Calculated properties

K<sub>2</sub>TaNbO<sub>6</sub> (space group P4mm)
functional: r²SCAN
formation energy: -2.85 eV per atom

TaFe4Al3 (space group P4/mmm)
functional: r²SCAN
net magnetic moment: 0.00 μB per atom

Si<sub>0.1875</sub>Ge<sub>0.8125</sub>/Si<sub>0.3125</sub>Ge<sub>0.6875</sub>, pseudomorphic on Ge<sub>0.9375</sub>Sn<sub>0.0625</sub>(001)
functional: HSE06 + spin-orbit coupling
electron barrier from the first layer into the second: -0.139 eV
hole barrier from the first layer into the second: 0.064 eV
computed first layer's gap: 0.667 eV
computed second layer's gap: 0.593 eV

V<sub>6</sub>O<sub>13</sub> (hexavanadium tridecaoxide) (space group C2/m)
functional: r2SCAN+U
remark: not an altermagnet
spin polarisation of a current along its best direction: 0.00 %
largest altermagnetic splitting: 0.00 eV
mean altermagnetic splitting: 0.000 eV

SnTa2O6 (space group C2/c), F on O's site, site 8f at 0.07 0.08 0.59, in the growth that favours it most
functional: r2SCAN with HSE06 band edges
remark: further charges may be stable
formation energy with Fermi level at valence band top (charge +1): -1.18 eV
formation energy with Fermi level at valence band top (charge 0): 1.43 eV

ZrRh<sub>2</sub>Ag (space group P4/mmm)
functional: PET-OMat-S (machine-learned potential)
lowest optical phonon at the zone centre (negative if imaginary): 118.8 cm⁻¹

In<sub>0.625</sub>Ga<sub>0.375</sub>As<sub>0.375</sub>P<sub>0.625</sub>/gallium arsenide, pseudomorphic on GaAs(001)
functional: HSE06 + spin-orbit coupling
electron barrier from the first layer into the second: 0.160 eV
hole barrier from the first layer into the second: -0.133 eV
computed first layer's gap: 1.278 eV
computed second layer's gap: 1.304 eV

SrBr<sub>2</sub>·H<sub>2</sub>O (space group Pnma), (101)-oriented surface, H-terminated, with Br, O and H beneath
functional: r²SCAN
empty surface states below conduction bottom: 0.30 eV
tensile surface stress averaged over directions: 0.5 N/m